Calculated properties

Compound & Symmetry & Theory & Remark & Result \\
\hline
Zr3Y2Si4 & P21/c & r2SCAN meta-GGA & - & volume of the unit cell (18 atoms) 363.6 Å³ \\
delta-aluminum oxyhydroxide & Pmn21 & r2SCAN meta-GGA & - & volume of the unit cell 56.40 Å³; number of atoms in the cell 8 \\
SiZrO4 & I-4m2 & rigid-ion Morse (force field) & doubtful: it relaxed to a cell whose proportions differ from the given one's by over 8% & volume of the unit cell 140.9 Å³; number of formula units Z 2 \\
δ-TaN & Fm-3m & SCAN & - & volume of the unit cell (8 atoms) 84.06 Å³ \\